crystal; space group; theory; result; measured
SrFe(AsO4)2; C2/m; r²SCAN+U; "energy above hull (E_hull) 92 meV/atom; density ρ 4.38 g/cm³"; -
C3H11Br3InNSi; P21/c; r²SCAN+rVV10; "energy above hull (E_hull) 51 meV/atom; cohesive energy Ec 3.73 eV per atom; density ρ 2.61 g/cm³"; -
Ba2MgSi2O7; C2/c; r2SCAN; "energy above hull (E_hull) 0.0 meV/atom; cohesive energy Ec 6.14 eV per atom; density ρ 4.33 g/cm³"; Ba2MgSi2O7 (phase not stated): density 4.26 g/cm³ (Eu-doped)
MgCrO4·5H2O; P-1, no. 2; r²SCAN+rVV10; "energy above hull (E_hull) 0.0 meV/atom; cohesive energy Ec 4.03 eV per atom; density ρ 2.08 g/cm³"; density 1.954 g/cm³ (triclinic)
strontium chromate (SrCrO4); Cmcm, no. 63; r2SCAN; "energy above hull (E_hull) 15 meV/atom; cohesive energy Ec 5.31 eV per atom; density ρ 3.63 g/cm³"; SrCrO4 (P21/c): density 3.9 g/cm³
CaB6O10; P21/c; r2SCAN; "energy above hull (E_hull) 0.0 meV/atom; cohesive energy Ec 6.71 eV per atom; density ρ 2.54 g/cm³"; density 2.546 g/cm³ (single crystal, X-ray density, X-ray diffraction)
platinum(IV) sulfide (PtS2); R-3m, no. 166; r²SCAN+rVV10; "energy above hull (E_hull) 9 meV/atom; cohesive energy Ec 4.53 eV per atom; density ρ 7.23 g/cm³; formation energy per atom including spin-orbit coupling -0.438 eV per atom"; PtS2 (P-3m1): cohesive energy 4.25 eV per atom (heats of formation), density 7.66 g/cm³ (298 K), formation enthalpy -108.8 kJ/mol
RbTl(HF2)2; I422, no. 97; r2SCAN; "energy above hull (E_hull) 1 meV/atom; cohesive energy Ec 3.50 eV per atom; density ρ 4.99 g/cm³; formation energy per atom including spin-orbit coupling -2.094 eV per atom"; -
TlInNpCl6; P4_2nm, no. 102; r²SCAN+U; "energy above hull (E_hull) 143 meV/atom; density ρ 3.88 g/cm³"; -
RbBa2PuO6; P2_1/c, no. 14; r2SCAN; "energy above hull (E_hull) 0.0 meV/atom; cohesive energy Ec 5.25 eV per atom; density ρ 6.28 g/cm³; formation energy per atom including spin-orbit coupling -2.801 eV per atom"; -
C22H8F8; P-1, no. 2; r²SCAN+rVV10; "energy above hull (E_hull) 388 meV/atom; cohesive energy Ec 5.46 eV per atom; density ρ 1.83 g/cm³"; -
Cs6AgAu2Br3; C2/m, no. 12; r²SCAN+rVV10; "energy above hull (E_hull) 106 meV/atom; cohesive energy Ec 2.69 eV per atom; density ρ 4.50 g/cm³; formation energy per atom including spin-orbit coupling -1.012 eV per atom"; -